r2SCAN with HSE06 band edges gives a missing Si atom (v_Si) in Si2ON2 (Cmc2_1) (remark: further charges may be stable) a ZPL energy for electron capture by the 0 charge state of 3.94 eV.
r2SCAN+rVV10 gives monoclinic MnSb2S4 a B/G ratio of 2.52, a longitudinal wave velocity of 3.22 km s⁻¹, a transverse wave speed c_T of 1.64 km s⁻¹, a Debye-averaged speed of sound of 1.84 km s⁻¹, a T_D of 191 K and a lower limit of lattice thermal conductivity of 0.44 W/(m K).
HSE06 gives 21H-SiC (under biaxial strain of -3% in the (0001) plane) a theoretical minimum direct band gap of 3.671 eV. In the lab, unstrained SiC (3C, F-43m) shows a smallest direct gap of 6.0 eV (298 K).
r2SCAN gives Mn2NiSi (I-4m2) a Ni atomic magnetic moment μ(Ni) of 0.03 Bohr magnetons.